DFT results

cubic ErTl3 (Pm-3m, No. 221) was studied in r2SCAN meta-GGA, where its DOS at EF equals 0.47 per eV per atom. Within r2SCAN meta-GGA, tetragonal TaNb6Ru (I4/mmm, No. 139) is found to have a DOS at EF of 0.80 per eV per atom. Within r2SCAN meta-GGA, orthorhombic SrPdGa2Ge (Imm2, No. 44) is found to have a DOS at EF of 0.29 per eV per atom. ScTi4N6 (Cmcm) was studied in r2SCAN meta-GGA, where its DOS at EF equals 0.15 per eV per atom.